Calculated properties

When Cr₂PaSbO₈ (No. 119) is calculated with r²SCAN+U, the E above hull is 324 meV per atom, the ρ_calc is 6.06 g/cm^3 and the formation energy per atom including spin-orbit coupling is -2.330 eV/atom. We ran PBEsol on HfCoSi (Pnma) (+2% biaxial strain in the (010) plane, other dimensions held) and found that its N(E) within ~0.4 eV of EF is 0.697 states/eV per atom, its E(ε) − E(0) is 14.57 meV per atom and its average of the two in-plane principal stresses (tension taken as positive) is 8.065 GPa. We ran r²SCAN on BaSrRhO₃ (No. 12) and found that its Js is 0.12 T and its spin polarization P at the Fermi energy is -78 %. When Mg₆Pd₁₆Si₇ (No. 225) is calculated with r²SCAN, the Pd 4d PDOS at EF (states/eV/Pd atom) is 0.31 and the Si 3p PDOS at EF (states/eV/Si atom) is 0.62. When ZrFe4Ga8 (I4/mmm) is calculated with r²SCAN, the total magnetic moment per atom is 0.0 μ_B/atom. We ran r²SCAN with HSE06 band edges on ZrGa₂/germanium(111) (remark: this method failed its lab check) and found that its Schottky barrier Φn is 0.33 eV and its Schottky barrier Φp is 0.32 eV. We ran r²SCAN on YMgGa₂ (No. 123) and found that its interband contribution to ε2 at 0.5 eV is 25, its interband contribution to ε2 at 0.75 eV is 22, its interband contribution to ε2 at 1 eV is 19, its interband contribution to ε2 at 1.25 eV is 20, its interband contribution to ε2 at 1.5 eV is 33 and its interband contribution to ε2 at 2 eV is 35. We ran r²SCAN+rVV10 on hexagonal LaGa₂(0001)/zircon-type yttrium orthovanadate (100) and found that its closest atomic contact across the interface is 2.47 angstrom and its potential step due to the interface dipole is -1.16 eV.